Computed values

tetragonal Mg2Pd8P (P4/mmm) was studied in r2SCAN meta-GGA, where its interband imaginary permittivity ε″ at 3 eV equals 12 and its interband imaginary permittivity ε″ at 5 eV equals 5.0.
monoclinic Zr6GeTa2O18 (C2/c) was studied in HSE06 hybrid DFT, where its calculated smallest direct band-gap energy Eg,dir equals 3.52 eV.
Within r2SCAN meta-GGA, tetragonal Ta2MnCo5B2 (P4/mbm) is found to have a mass per unit volume of 11.16 g/cm3, an energy above the lowest-energy combination of other phases of 21 meV/atom, a cohesion energy of 5.91 eV atom⁻¹ and an electronic density of states at the Fermi level N(EF) of 0.35 per eV per atom.
Within r2SCAN meta-GGA, rhombohedral Ti8C3ON4 (R-3m) is found to have a K0 of 275 GPa.
Within r2SCAN+U, monoclinic Bi2MnTiO6 (Pm) is found to have an electron mass parallel to the c-axis of 0.40 m_0, an electron effective mass me* along the b direction of 0.45 m_0 and a conduction-band effective mass along the bc-plane normal of 0.51 m_0.
Within DFT (PBEsol), a neutral Mo vacancy in Mo3Se3I (R-3) (28-atom cell) is found to have an electronic density of states near the Fermi level (within about 0.4 eV) of 0.471 states/eV per atom.
A pair made of a Ca-on-Ga substitution and a Zn-on-Ga substitution in β-Ga2O3 (C2/m) was studied in HSE06 hybrid DFT (remark: the host may rearrange around Ca_Ga–Zn_Ga(+1); shallow levels aren't counted), where its highest stable charge state equals 1 e.
orthorhombic RbK3I4 (Cmmm) was studied in DFT (PBEsol), where its hole effective mass (harmonic mean over directions) equals 1.000 m_0, its GH equals 5.85 GPa, its E_Hill equals 15.07 GPa, its ν_VRH equals 0.288 and its polycrystalline longitudinal elastic wave velocity vl equals 2.437 km s⁻¹.
CsPb2F5 (I4/mmm) (+0.8% uniaxial strain along [100]) was studied in DFT (PBEsol), where its V/N equals 19 Å3/atom.
wurtsalt ZnZrN2 (at 10 GPa) was studied in DFT (PBEsol), where its V/N equals 12 Å3/atom.
Within r2SCAN+rVV10, monoclinic KTlIn2Br4 (P2/m) is found to have an E(VB) − E(VB−1) of 0.98 eV.
Within r2SCAN meta-GGA, rhombohedral Pb7S3SeTe3 (R3m) is found to have a formation enthalpy of -0.6 eV atom⁻¹.